Simulation summary

Formula & Symmetry & Functional & Calculated G₀W₀ QP energy gap taken as input to the ionization rates [eV] & Fast impact ionisation onset E_onset for holes (G₀W₀) [eV] & hot-electron lifetime 15 eV above the conduction band edge (G0W0) [fs] \\
\hline
YRhO3 & Pnma & G0W0 from r2SCAN & 2.12 & 3.5 & 1.11 \\